GaAgGeO<sub>4</sub> in No. 82
functional: r²SCAN
static permittivity: 7